La4Sn3 [I-43d] by MACE-MPA-0 (machine-learned potential) → conventional cell volume 938.7 Å³, number of formula units Z 4, volume per atom 33.53 Å³
Ir2NiCuAl2 [P4mm] by DFT (PBEsol) → unit-cell volume 151.1 Å³, number of atoms in the cell 12, volume per atom 12.59 Å³
fcc molybdenum by MACE-MPA-0 (machine-learned potential) → conventional cell volume 65.27 Å³, number of atoms in the cell 4
zinc-blende BP [F-43m] by DFT (PBEsol) → volume of the conventional unit cell 92.37 Å³, number of atoms in the cell 8
Ba<sub>2</sub>Ir<sub>2</sub>BBr<sub>2</sub> [I4/mmm] by r2SCAN+rVV10 → conventional cell volume (Z = 2) 349.6 Å³
ordered MgIn<sub>0.5</sub>Al<sub>1.5</sub>O<sub>4</sub> [Cm] by PET-OMAD-S+D3(BJ) (machine-learned potential) → unit cell volume (28 atoms) 288.4 Å³
Y3CuAs2O2 [Amm2] by r2SCAN+rVV10 → unit cell volume 291.8 Å³, number of atoms in the cell 16
Cu<sub>4</sub>Ge<sub>2</sub>Te<sub>3</sub>Se<sub>3</sub> [P1] by r2SCAN meta-GGA → volume of the unit cell 288.9 Å³, number of formula units Z 1
SrCu2O2 [I41/amd] by r2SCAN+D3 → volume of the unit cell (Z = 4) 286.2 Å³
Li<sub>6</sub>Mn<sub>2</sub>O<sub>7</sub> [P-1] by r2SCAN meta-GGA → conventional cell volume (Z = 1) 128.4 Å³
Si<sub>2</sub>Se [Cmcm] by rev-vdW-DF2 → unit cell volume 274.7 Å³, number of formula units Z 4
CsKAgInCl<sub>6</sub> [I-4m2] by DFT (PBEsol) → volume of the conventional unit cell 550.2 Å³, number of formula units Z 2